First-principles data

Compound; Space group; System; Method; Result; experimental value
titanium nitride (Ti₂N); P4/nmm; (0 0 1) slab; the study of adsorption in HSE06 (starting from r2SCAN's structures); "HSE06-calculated hydrogen adsorption energy ΔE_H -0.94 eV; ΔE_ads(OH) at the HSE06 level -1.857 eV; HSE06-calculated ΔE_H* − ΔE_OH* 0.92 eV"; -
strontium iron oxide (SrFeO₃); P2₁/m; -; r2SCAN+U; "energy above the hull (EAH) 135 meV atom⁻¹; ρ 4.30 g cm⁻³"; SrFeO3 (perovskite, Pm-3m): density = 5.488 g/cm³ (from unit-cell volume)